Simulation summary

r2SCAN+rVV10 run on NiFe₂ [Fm-3m] finished: cell volume (12 atoms) = 162.4 Å³
r2SCAN meta-GGA run on La₃Ni₂PtZn₃ [P-62m] finished: cell volume V (Z = 1) = 183.9 Å³, volume per atom = 20.43 Å³
PET-MAD-S 1.6 (machine-learned potential) run on rock-salt ZnTe [Fm-3m] finished: volume of the unit cell = 188.4 Å³, number of atoms in the cell = 8, volume per atom = 23.55 Å³
r2SCAN+rVV10 run on Hf4SnSe6Te4 [P3m1] finished: cell volume V = 417.4 Å³, number of formula units Z = 1
r2SCAN meta-GGA run on La₂MgO₄ [Pbam] finished: volume of the conventional unit cell (Z = 2) = 204.1 Å³
r2SCAN+rVV10 run on half-Heusler TaIrSn finished: unit cell volume (12 atoms) = 235.6 Å³
SCAN+rVV10 run on Ag₄Mg₅In [P4/mmm] finished: unit cell volume (Z = 1) = 183.3 Å³
DFT (PBEsol) run on ZnAl₂SnAs₄ [I-42m] finished: volume of the unit cell (Z = 2) = 382.1 Å³
AM05 run on alpha-Fe₂O₃ finished: cell volume (hexagonal axes) = 286.5 Å³, number of formula units Z = 6, volume per atom = 9.550 Å³
MACE-MPA-0 (machine-learned potential) run on LaPtGe₃ [I4mm] finished: conventional cell volume (Z = 2) = 206.5 Å³, volume per atom = 20.65 Å³
DFT (PBEsol) run on Co₃NiCu [R3m] finished: volume of the unit cell (hexagonal axes) = 158.5 Å³, number of formula units Z = 3
DFT-LDA run on B1 GeC finished: unit-cell volume (Z = 4) = 81.43 Å³, volume per atom = 10.18 Å³
SevenNet-l3i5 (machine-learned potential) run on HoB₁₂ [Fm-3m] finished: volume of the unit cell = 419.5 Å³, number of atoms in the cell = 52
r2SCAN meta-GGA run on LuNi₃Si₂ [P6/mmm] finished: unit-cell volume (6 atoms) = 79.86 Å³
r2SCAN meta-GGA run on TlIO₃ [R3m] finished: unit cell volume (hexagonal axes) = 275.1 Å³, number of atoms in the cell = 15, volume per atom = 18.34 Å³
DFT-LDA run on Ga4NP3 [P3m1] finished: cell volume V (Z = 1) = 142.5 Å³
r2SCAN+rVV10 run on Hg2CrO4 [P2/c] finished: volume of the unit cell = 245.3 Å³, number of formula units Z = 2
r2SCAN+U run on Ni₂InGaO₅ [P2₁/c] finished: unit cell volume = 360.4 Å³, number of atoms in the cell = 36
r2SCAN+rVV10 run on aravaipaite (Pb₃AlF₉·H₂O) [P-1] finished: volume of the unit cell (Z = 2) = 403.8 Å³, volume per atom = 12.62 Å³
DFT (PBEsol) run on TiPt₅ [Cmmm] finished: cell volume = 178.6 Å³, number of atoms in the cell = 12
r2SCAN meta-GGA run on Pb₄AlSb₃O₁₃ [R3m] finished: unit-cell volume (hexagonal axes) = 849.2 Å³, number of atoms in the cell = 63
r2SCAN meta-GGA run on RbKTl₂Au₄Te₄ [C2/m] finished: unit cell volume (24 atoms) = 755.6 Å³, volume per atom = 31.49 Å³
r2SCAN+D3(BJ) run on Pd₇Al [Fm-3m] finished: unit cell volume (32 atoms) = 462.3 Å³
r2SCAN meta-GGA run on CuInSSe [Pmm2] finished: unit cell volume (4 atoms) = 91.53 Å³
r2SCAN meta-GGA run on MnGa₂ [P4/mmm] finished: unit cell volume = 48.90 Å³, number of atoms in the cell = 3
OFR2 run on YNiB₂ [Amm2] finished: cell volume (Z = 2) = 107.8 Å³
DFT (PBEsol) run on TaNi₂Al₅ [I4/mmm] finished: conventional cell volume = 219.1 Å³, number of atoms in the cell = 16
PBE+D3(BJ) run on WSTe [P-3m1] finished: cell volume = 246.8 Å³, number of atoms in the cell = 12
r2SCAN meta-GGA run on TiFePt₂ [I4/mmm] finished: unit cell volume = 115.5 Å³, number of formula units Z = 2
PET-OMat-S (machine-learned potential) run on ScInAlGaN₄ [Cm] finished: volume of the conventional unit cell = 173.8 Å³, number of formula units Z = 2
HSE06 hybrid DFT run on InAl4AsSb4 [Imm2] finished: unit cell volume = 580.7 Å³, number of formula units Z = 2, volume per atom = 29.04 Å³
r2SCAN meta-GGA run on chalcopyrite InGaP2 [I-42d] finished: unit-cell volume (16 atoms) = 365.1 Å³